Simulation summary

NaYCl4 (P2/c)
functional: r2SCAN+rVV10
volume of the unit cell: 319.7 Å³
number of formula units Z: 2

Zn4SSe2Te (P3m1)
functional: DFT-PBEsol
volume of the unit cell (8 atoms): 183.1 Å³
volume per atom: 22.88 Å³

HfIn (Pnma)
functional: DFT-PBEsol
volume of the unit cell: 175.1 Å³
number of formula units Z: 4

Mg6ZnHgSe6Te2 (Cm)
functional: DFT-HSE06
volume of the unit cell: 893.1 Å³
number of formula units Z: 2

Y4CS2 (Cmmm)
functional: DFT-r2SCAN
volume of the unit cell (Z = 2): 317.8 Å³
volume per atom: 22.70 Å³

K3RbBeAs2 (R3m)
functional: SevenNet-l3i5+D3(BJ) (machine-learned potential)
volume of the unit cell (hexagonal axes): 727.5 Å³
number of formula units Z: 3

RbCoO2 (C222)
functional: r2SCAN+U
volume of the unit cell (Z = 10): 712.0 Å³
volume per atom: 17.80 Å³

HgWI6 (P-1)
functional: r2SCAN+rVV10
volume of the unit cell: 1880 Å³
number of formula units Z: 6
volume per atom: 39.16 Å³